DFT results

r2SCAN run on Sc2SnSb(10-14) surface [R-3m] finished: work function = 4.4 eV
HSE06 run on Ti2Ta [P6/mmm], (10-11) surface, 4.5 Å film (remark: doubtful: a label or description may not fit the structure that was computed) finished: work function = 4.5 eV
r2SCAN run on Rh2MnSi [Fm-3m], (210) surface finished: work function = 4.2 eV
r2SCAN run on YMn4Al8(100) surface [I4/mmm], top layer Al, then Al and 4 Mn finished: work function = 4.5 eV
r2SCAN run on Sc2Fe2RuAl(112) surface [Cmcm] finished: work function = 3.4 eV
r2SCAN run on AuIn2 [P21/m], (001) surface, ending in half a plane of In over Au finished: work function = 4.2 eV
r2SCAN run on YNi2Ge2(001) surface [I4/mmm], top layer Y, then Ge finished: work function = 2.9 eV
r²SCAN+rVV10 run on In2BiAs(101) surface [I-42d], top layer In, then As finished: work function = 4.8 eV
r2SCAN run on ThCr2Si2(112) surface [I4/mmm] finished: work function = 4.1 eV
r2SCAN run on Cr6C2N(10-11) surface [P-31m], top layer Cr, then Cr and C finished: work function = 3.7 eV
r2SCAN run on Hf3Ti3N5(13-3) surface [C2/m] finished: work function = 2.6 eV
r2SCAN run on NiRu2Ga3(001) surface [Cmmm], top layer a half layer of Ga, then NiRu2 finished: work function = 4.6 eV